Calculated properties

Task: estimate the r²SCAN+rVV10 result for monoclinic B2O9S2 in C2.
Answer: switching barrier upper bound 157 meV/atom, polar well depth upper bound 59.6 meV/atom, ideal switching field upper bound 2676 MV/cm and non-polar reference's energy above the crystal 59.6 meV/atom

Q: What does DFT (r2SCAN) give for orthorhombic B4CaS7 in Pmn21?
A: The switching barrier upper bound is 166 meV/atom, the polar well depth upper bound is 106 meV/atom and the non-polar reference's energy above the crystal is 106 meV/atom.

Task: estimate the r²SCAN+U result for triclinic MnO6Sc2V in P1.
Answer: switching barrier upper bound 165 meV/atom